Calculated properties

At the r²SCAN+rVV10 level, trigonal Na2Mg7 [P-3m1] shows a unit cell volume of 220.4 Å³, a number of formula units Z of 1 and a volume per atom of 24.49 Å³. According to PBEsol, orthorhombic In4Nb2VPO16 [Imm2] has a unit cell volume of 661.1 Å³ and a number of atoms in the cell of 48. According to PBE, orthorhombic Sr2LaVO6 [Cmc21] has a unit cell volume of 672.8 Å³ and a number of formula units Z of 4. According to r²SCAN+U+rVV10, triclinic In2Cr3F8 [P-1] has a unit cell volume (Z = 1) of 218.8 Å³. At the rev-vdW-DF2 level, nitronium nitrate (nitrogen pentoxide) shows a unit cell volume of 162.3 Å³ and a number of formula units Z of 2. According to BLYP, monoclinic copper(II) oxide has a unit cell volume (8 atoms) of 93.12 Å³. At the LDA level, Pt8Al [I4/mmm] shows a unit cell volume of 263.2 Å³ and a number of formula units Z of 2. At the SevenNet-l3i5 (machine-learned potential) level, orthorhombic yttrium trifluoride (YF3) [Pmmn] shows a unit cell volume (8 atoms) of 97.90 Å³.